## Co2P2TiV (P-4m2)
PBEsol+DMFT results
electronic heat capacity coefficient: 31.356 mJ/(mol K²)

## Ta3VC4 (Pm-3m)
PBEsol+DMFT results
electronic heat capacity coefficient: 9.696 mJ/(mol K²)

## HfZr2Ru4Ge2Si2 (Immm)
PBEsol+DMFT results
electronic heat capacity coefficient: 12.93 mJ/(mol K²)

## Al4Co10NiPt (Imm2)
PBEsol+DMFT results
electronic heat capacity coefficient: 122.05 mJ/(mol K²)

## BCo6Ti2(111) surface (Fm-3m), 4.2 Å thick film
PBEsol+DMFT results
electronic heat capacity coefficient: 125.46 mJ/(mol K²)

## VRuCoNi (Pmmm)
PBEsol+DMFT results
electronic heat capacity coefficient: 19.788 mJ/(mol K²)

## BaPdAs2 (Cmcm)
PBEsol+DMFT results
electronic heat capacity coefficient: 2.512 mJ/(mol K²)

## CoAlGe (P4/nmm), +1% biaxial strain in the (110) plane
PBEsol+DMFT results
electronic heat capacity coefficient: 5.583 mJ/(mol K²)

## Co2CrNPt (P4/mmm)
PBEsol+DMFT results
electronic heat capacity coefficient: 39.380 mJ/(mol K²)

## ordered Hf2Mo0.5W0.5Si2 (P4/m)
PBEsol+DMFT results
electronic heat capacity coefficient: 3.245 mJ/(mol K²)

## Al5CoPd4(101) surface (P4/mmm), 8.7 Å thick film
PBEsol+DMFT results
electronic heat capacity coefficient: 14.27 mJ/(mol K²)

## MoSi2Ta5 (P-4m2)
PBEsol+DMFT results
electronic heat capacity coefficient: 18.584 mJ/(mol K²)

## CoLaRuSi2 (I-4m2)
PBEsol+DMFT results
electronic heat capacity coefficient: 6.095 mJ/(mol K²)

## CaNiSn (P4/nmm)
PBEsol+DMFT results
electronic heat capacity coefficient: 6.465 mJ/(mol K²)

## Al5Cr2V2 (Immm), +2% biaxial strain parallel to (001), zero out-of-plane strain
PBEsol+DMFT results
electronic heat capacity coefficient: 53.595 mJ/(mol K²)

## Ag2AuTi (I4/mmm)
PBEsol+DMFT results
electronic heat capacity coefficient: 16.056 mJ/(mol K²)

## B2Co3La (P6/mmm)
PBEsol+DMFT results
electronic heat capacity coefficient: 10.260 mJ/(mol K²)

## C15 Co2Nb
PBEsol+DMFT results
electronic heat capacity coefficient: 14.616 mJ/(mol K²)
measured: Sommerfeld coefficient = 18.9 mJ/(mol K²) (MgCu2 type)

## TiFe4Zn (F-43m)
PBEsol+DMFT results
electronic heat capacity coefficient: 70.62 mJ/(mol K²)

## Co3PtNi3 (P63/m)
PBEsol+DMFT results
electronic heat capacity coefficient: 127.75 mJ/(mol K²)

## Ti4N3SO (Cm), +0.8% biaxial strain in the (001) plane
PBEsol+DMFT results
electronic heat capacity coefficient: 11.646 mJ/(mol K²)

## B2VW (Amm2)
PBEsol+DMFT results
electronic heat capacity coefficient: 5.088 mJ/(mol K²)

## IrNiW2 (Pmm2)
PBEsol+DMFT results
electronic heat capacity coefficient: 6.532 mJ/(mol K²)

## CrMo3V8 (C2/m)
PBEsol+DMFT results
electronic heat capacity coefficient: 38.06 mJ/(mol K²)

## TiB (Pnma), -1.2% biaxial strain in the (010) plane
PBEsol+DMFT results
electronic heat capacity coefficient: 2.606 mJ/(mol K²)
measured: unstrained TiB (Pnma): Sommerfeld coefficient = 2.96 mJ/(mol K²)

## SbTi3 (Pm-3m)
PBEsol+DMFT results
electronic heat capacity coefficient: 18.796 mJ/(mol K²)

## Ir3Rh2 (I4/mmm)
PBEsol+DMFT results
electronic heat capacity coefficient: 14.230 mJ/(mol K²)

## Co4Ir2TaTi (Pmm2)
PBEsol+DMFT results
electronic heat capacity coefficient: 29.352 mJ/(mol K²)

## RhSc5Zn4 (P4/mmm)
PBEsol+DMFT results
electronic heat capacity coefficient: 20.11 mJ/(mol K²)

## Pt5Rh (Cmmm), +1.5% (010) biaxial strain
PBEsol+DMFT results
electronic heat capacity coefficient: 32.118 mJ/(mol K²)

## Co2Cu2Ni3 (Cm)
PBEsol+DMFT results
electronic heat capacity coefficient: 116.48 mJ/(mol K²)

## NbPd8 (I4/mmm)
PBEsol+DMFT results
electronic heat capacity coefficient: 10.422 mJ/(mol K²)